We ran r2SCAN+DMFT at 600 K with no U on the anions, paramagnetic, at long wavelengths on Nb3VO5 (P-1) (double counting: following, bands: r2scan, kelvin: 600, wavelength: 633) and found that its long-wave refractive index by DMFT is 3.35.

We ran r2SCAN+DMFT at 600 K with no U on the anions, paramagnetic, at long wavelengths on Rb3Mn2Cl7 (I4/mmm) and found that its long-wave refractive index by DMFT is 1.72.